Computed values

ordered MgSiAs1.5P0.5 (C2) / HSE06 hybrid DFT (remark: doubtful: it includes the strain energy of another functional's geometry) / E_mix (ref. MgSiP2 and MgSiAs2, both I-42d): 2.561 meV/atom
Ba3Ir4Sn16 (I4/mmm) / r2SCAN meta-GGA / cell volume per atom: 27.4 Å³/atom
Sc3Cu7Zn2 (R-3m) / r2SCAN meta-GGA / real part of the relative permittivity at 633 nm: -9.3 / imaginary part of the dielectric constant at a wavelength of 633 nm: 12
HfV2O6 (Cm) / r2SCAN+U / theoretical E_g^dir: 1.27 eV / theoretical band gap including spin-orbit coupling: 1.21 eV
a-Hf-Sc-O-N (cation ratio Hf:Sc = 85:15, N/(N+O) = 0.5) / r2SCAN+rVV10 (remark: a learned potential made the glass) / mass density: 9.28 g/cm³
Ba2LaTaO6 (C2/m) / r2SCAN meta-GGA / most intense Raman peak: 65 cm⁻¹ / area percentage of the strongest Raman peak: 20 / absolute Raman efficiency of the dominant peak: 100 ×10⁻⁹ per cm per sr / Raman scattering efficiency integrated over the whole spectrum: 510 ×10⁻⁹ per cm per sr / orientationally averaged clamped-ion permittivity: 4.31
ZnSc2O4 (Fd-3m), electrons / r2SCAN+SOC / (S²σ/τ)_max at T = 900 K subject to abs(S) ≥ 100 μV/K: 14 ×10¹⁰ W/(m K² s)
Zr5Ti2In5 (C2/m) / r2SCAN meta-GGA / net spin moment: 0.00 μ_B/atom
In4GeS3 (I4/mmm) / r2SCAN meta-GGA / In-projected ⟨ω_ph⟩: 91 cm⁻¹ / Ge-projected ⟨ω_ph⟩: 137 cm⁻¹ / S-projected ⟨ω_ph⟩: 168 cm⁻¹
HfTiCu (P4/nmm) / HISS+SOC / cell volume per atom: 17.0 Å³/atom
TiNi4Ga (F-43m) / HSE06 hybrid DFT (remark: doubtful: it includes the strain energy of another functional's geometry) / ΔE_f: -0.25 eV per atom
TlPaCl5 (C2/c) / r2SCAN+rVV10 / net spin moment: 0.00 μ_B/atom
ordered K0.5Na0.5BH4 (R-3m) / r2SCAN meta-GGA / m_n* parallel to the (001) plane: 0.76 m_0 / electron effective mass along the c axis: 0.75 m_0
Ba3Ir2H12 (P-3m1) / r2SCAN meta-GGA / root mean square atomic displacement (Ba, ∥ c, 298 K): 0.127 angstrom / rms displacement of Ba perpendicular to c at 298 K: 0.119 angstrom / root mean square atomic displacement (Ir, ∥ c, 298 K): 0.103 angstrom / rms displacement of Ir perpendicular to c at 298 K: 0.105 angstrom / root mean square atomic displacement (H, ∥ c, 298 K): 0.185 angstrom / rms displacement of H perpendicular to c at 298 K: 0.176 angstrom
MnTiF6 (Fm-3m), uniaxial [111] strain of -2% / DD-RSH-CAM / highest spin magnetic moment among all atomic sites: 4.565 μB
K2CaCdBi2 (Ibam) / r2SCAN+rVV10 / nearest-neighbour Cd–Bi distance: 3.06 angstrom / nearest-neighbour Ca–Bi distance: 3.16 angstrom / nearest-neighbour K–Bi distance: 3.54 angstrom
Ni9Sn2Te (P4/mmm), 119Sn Mössbauer spectroscopy / r2SCAN meta-GGA / Sn Mössbauer isomer shift with respect to CaSnO3 or SnO2: 1.38 mm/s / electric quadrupole splitting at the tin nucleus: 0.04 mm/s / zz component of the Sn electric-field-gradient tensor in its principal axis system: -0.52 ×10²¹ V/m² / (V_xx − V_yy)/V_zz at the Sn site: 0.00
TlNpS2F (P21/m) / r2SCAN+rVV10 / number of 5f electrons per neptunium atom in filled states: 3.9 / band center ε_5f − E_VBM of occupied Np states: -0.78 eV / number of 3p electrons per sulfur atom in filled states: 4.5 / band center ε_3p − E_VBM of occupied S states: -1.99 eV / number of 2p electrons per fluorine atom in filled states: 5.4 / band center ε_2p − E_VBM of occupied F states: -4.96 eV
SrLaZn (I4mm) / r2SCAN meta-GGA / zz component of the Sr electric-field-gradient tensor in its principal axis system: -2.01 ×10²¹ V/m² / (V_xx − V_yy)/V_zz at the Sr site: 0.00 / modulus of the strontium nuclear quadrupole coupling e²Qq/h: 14.8 MHz / highest NQR transition frequency for Sr: 2.47 MHz / zz component of the La electric-field-gradient tensor in its principal axis system: 0.36 ×10²¹ V/m² / (V_xx − V_yy)/V_zz at the La site: 0.00
LiIn3P2Se2 (P-4m2) / DFT (PBEsol) / electron band mass: 0.09 m_0
ReZr on amorphous Al2O3 / r2SCAN meta-GGA (remark: a learned potential made the glass) / vacuum work function of the separated metal slab: 3.26 eV / work of separation with slabs frozen at the interface geometry: 3.13 J/m²
GeOF2 (Pnna) / r2SCAN+rVV10 (remark: without LO-TO splitting) / top zone-centre optical mode: 916 cm⁻¹
LuNiO3 (P21/c), at 600 K / r2SCAN+U / cubic anharmonicity of the forces at classical thermal amplitudes as a percentage of the harmonic term: 22 / percentage contribution of four-phonon processes to the scattering of heat-carrying phonons: 13 / percentage of κ_lat carried by phonon coherences: 21
Fm-3m LiF(100) on Cmcm Sr3Sn2O7(100) / r2SCAN+rVV10 with HSE06 band edges / ΔE_v (LiF relative to Sr3Sn2O7): -3.64 eV / ΔE_c (LiF relative to Sr3Sn2O7): 4.07 eV